DFT results

Within r²SCAN, orthorhombic InNbTe2O8 (Pca21) is found to have an electric field gradient V_zz at In of -5.57 ×10²¹ V/m², an asymmetry parameter of the electric field gradient at In of 0.13, a magnitude of e²qQ/h at the In site of 104 MHz, a highest In NQR frequency of 17.3 MHz, an electric field gradient V_zz at Nb of 7.88 ×10²¹ V/m² and an asymmetry parameter of the electric field gradient at Nb of 0.50.

trigonal ordered Mg0.5Cd0.5Se0.5S0.5 (P3m1) was studied in r²SCAN, where its NLO coefficient d_powder equals 5.58 pm/V, its largest second-harmonic generation d coefficient for all-parallel polarisations equals 9.53 pm/V and its Miller's rule coefficient Δ equals 0.095 pm/V.

Within r²SCAN, Co3W2Si Laves phase is found to have an electric field gradient V_zz at W of -16.9 ×10²¹ V/m², an asymmetry parameter of the electric field gradient at W of 0.00, an electric field gradient V_zz at Co of -2.95 ×10²¹ V/m², an asymmetry parameter of the electric field gradient at Co of 0.01, a magnitude of e²qQ/h at the Co site of 30.0 MHz and a highest Co NQR frequency of 6.42 MHz.

Within r²SCAN, tetragonal Al2Ni9Te (P4/mmm) is found to have an elastic shear modulus of 87.8 GPa, a modulus of elasticity of 228 GPa, a Poisson ratio of 0.30, a calculated density of 8.49 g cm⁻³, a bulk modulus of 189 GPa and a universal anisotropic index of 0.29.

Within r²SCAN, orthorhombic Tc4MoSi3 (Cmcm) is found to have a calculated density of 8.74 g cm⁻³, an energy above the convex hull of competing phases of 41 meV/atom, an E_coh of 5.99 eV per atom and a total DOS at the Fermi energy of 0.77 per eV per atom.

Within r²SCAN, CaPtAuAl2 (P4/nmm) is found to have an average QTAIM atomic volume of Ca of 13.9 Å³, an average QTAIM atomic volume of Pt of 37.9 Å³, an average QTAIM atomic volume of Au of 29.1 Å³ and an average QTAIM atomic volume of Al of 8.2 Å³.

Within r2SCAN + spin-orbit coupling, electrons in BaSi(AsO4)2 (C2/m) is found to have an absolute Seebeck coefficient S(T = 300 K) at doping level N = 1e+18 cm⁻³ of -400 μV/K, an absolute Seebeck coefficient S(T = 300 K) at doping level N = 1e+19 cm⁻³ of -210 μV/K and an absolute Seebeck coefficient S(T = 300 K) at doping level N = 1e+20 cm⁻³ of -67 μV/K.

Within r2SCAN+rVV10, tetragonal CdTl2SiSe4 (I-42m) is found to have a distance to the convex hull of 0.0 meV/atom, an E_coh of 3.31 eV per atom, a calculated density of 6.74 g cm⁻³ and a ΔH_f (incl. SOC) of -0.564 eV per atom.